Rh3Zn2Sn in P-3m1 by PBEsol + SOC → plasma frequency ω_p 4.5 eV, root-mean-square Fermi velocity 0.64 ×10⁶ m/s, electronic density of states N(E_F) for both spin directions 0.27 per eV per atom, electron-phonon coupling strength 0.07, electron–phonon transport coupling constant λ_tr 0.09, λ_tr-weighted median phonon energy 15 meV